{"formula": "sodium scandium neptunium nitride (Na4ScNp3N8)", "sg": "C2/m, no. 12", "xc": "DFT-r2SCAN", "spontaneous magnetization [T]": 0.10, "spin polarization ratio at the Fermi level [%]": 100}
{"formula": "lithium lead protactinium bromide (Li2PbPaBr8)", "sg": "P-1, no. 2", "xc": "r2SCAN+rVV10", "spontaneous magnetization [T]": 0.030}
{"formula": "Rb3Na2PuF9", "sg": "P-3m1", "xc": "DFT-r2SCAN", "spontaneous magnetization [T]": 0.17}
{"formula": "calcium iridium oxide (Ca4IrO6)", "sg": "R-3c, no. 167", "xc": "DFT-r2SCAN", "spontaneous magnetization [T]": 0.083, "spin polarization ratio at the Fermi level [%]": -100}